First-principles data

1. rutile vanadium dioxide (P4₂/mnm), at 2.5 GPa: HSE06 hybrid DFT lowest optical phonon at the zone centre (negative if imaginary) -193.2 cm⁻¹
2. ScRhZn2 (I4/mmm): DFT (PBEsol) lowest optical phonon at the zone centre (negative if imaginary) 141.3 cm⁻¹, resistivity from phonons at 300 K (in the basal plane) 14.67 μΩ cm, resistivity from phonons at 300 K (along c) 19.83 μΩ cm, electron-phonon coupling constant λ 0.331, electrons' mean free path at 300 K 8.488 nm
3. monoclinic Rh₃Co₄Ni (Pm): SevenNet-l3i5 (machine-learned potential) lowest optical phonon at the zone centre (negative if imaginary) 49.39 cm⁻¹
4. trigonal CaAlGeH (P3m1): DFT (PBEsol) lowest optical phonon at the zone centre (negative if imaginary) 140.0 cm⁻¹, mean electronic relative permittivity 15.04, long-wavelength refractive index (mean over directions) 3.878